formula & symmetry & method & computed bandgap energy [eV] \\
\hline
Rb3TeBr & P4/nmm, tetragonal & HSE06 hybrid DFT & 2.71 \\